{"compound": "orthorhombic Hf2ZrTiO8", "space_group": "Amm2", "method": "SevenNet-l3i5 (machine-learned potential)", "unit cell volume [Å³]": 267.6, "number of atoms in the cell": 24, "volume per atom [Å³]": 11.15}
{"compound": "monoclinic Sr2NiPdS4", "space_group": "C2/m", "method": "PET-OMat-S (machine-learned potential)", "unit cell volume (Z = 2) [Å³]": 364.4}
{"compound": "trigonal ordered Hg0.5Zn0.5Te", "space_group": "P3m1", "method": "LDA", "unit cell volume (4 atoms) [Å³]": 122.1}
{"compound": "monoclinic SbTeCl", "space_group": "C2/m", "method": "LDA", "unit cell volume (Z = 4) [Å³]": 348.7, "volume per atom [Å³]": 29.06}
{"compound": "tetragonal ZnBe3Te4", "space_group": "I-42m", "method": "r²SCAN", "unit cell volume (16 atoms) [Å³]": 384.5}
{"compound": "orthorhombic Co2N", "space_group": "Pnnm", "method": "LDA", "unit cell volume [Å³]": 51.72, "number of atoms in the cell": 6, "volume per atom [Å³]": 8.620}
{"compound": "trigonal Cs3LiMoWO8", "space_group": "P3m1", "method": "r²SCAN", "unit cell volume [Å³]": 288.9, "number of formula units Z": 1, "volume per atom [Å³]": 20.63}
{"compound": "cubic ordered Sn0.125Si0.875", "space_group": "P-43m", "method": "GFN1-xTB (tight binding)", "unit cell volume [Å³]": 183.7, "number of atoms in the cell": 8}
{"compound": "orthorhombic La2O3Te", "space_group": "Cmm2", "method": "r2SCAN+rVV10", "unit cell volume [Å³]": 460.8, "number of atoms in the cell": 24, "volume per atom [Å³]": 19.20}
{"compound": "brookite TiO2", "space_group": "Pbca", "method": "GGA-PBEsol", "unit cell volume (Z = 8) [Å³]": 255.3}
{"compound": "orthorhombic ScVW", "space_group": "Imma", "method": "PET-OMat-S (machine-learned potential)", "unit cell volume [Å³]": 213.0, "number of atoms in the cell": 12}
{"compound": "cubic BaCa2Mg", "space_group": "Fm-3m", "method": "rev-vdW-DF2", "unit cell volume [Å³]": 618.2, "number of formula units Z": 4}
{"compound": "cubic Mo6RhAl", "space_group": "Pm-3", "method": "HSE12s", "unit cell volume (Z = 1) [Å³]": 118.5}
{"compound": "chalcopyrite CdSiAs2", "space_group": "I-42d", "method": "r2SCAN+rVV10", "unit cell volume [Å³]": 378.7, "number of formula units Z": 4}
{"compound": "sulvanite-type Cu3TaTe4", "method": "r2SCAN+rVV10", "unit cell volume [Å³]": 205.4, "number of formula units Z": 1}
{"compound": "monoclinic MoSn3S5Se3", "space_group": "Cm", "method": "SevenNet-0 (machine-learned potential)", "unit cell volume (Z = 2) [Å³]": 601.9}
{"compound": "alpha-NaBH4", "space_group": "F-43m", "method": "GGA-PBEsol", "unit cell volume (24 atoms) [Å³]": 215.8}
{"compound": "monoclinic Ag3TiBr2F6", "space_group": "C2/m", "method": "r²SCAN", "unit cell volume (24 atoms) [Å³]": 413.8}
{"compound": "monoclinic Hf2ZrS4Se2", "space_group": "C2/m", "method": "MACE-MPA-0+D3(BJ) (machine-learned potential)", "unit cell volume (Z = 2) [Å³]": 405.2, "volume per atom [Å³]": 22.51}
{"compound": "tetragonal CsNi2S2", "space_group": "I4/mmm", "method": "r²SCAN", "unit cell volume [Å³]": 207.1, "number of atoms in the cell": 10, "volume per atom [Å³]": 20.71}
{"compound": "Heusler Mn2VGa", "space_group": "Fm-3m", "method": "r²SCAN", "unit cell volume [Å³]": 222.6, "number of formula units Z": 4}
{"compound": "B20 CoGe", "method": "GGA-PBEsol", "unit cell volume (8 atoms) [Å³]": 95.79}
{"compound": "Ca2Rh6B", "space_group": "Fm-3m", "method": "r2SCAN+rVV10", "unit cell volume [Å³]": 532.8, "number of atoms in the cell": 36}
{"compound": "Rb2ScInI2Br4", "space_group": "P-1", "method": "GGA-PBEsol", "unit cell volume (Z = 1) [Å³]": 378.4, "volume per atom [Å³]": 37.84}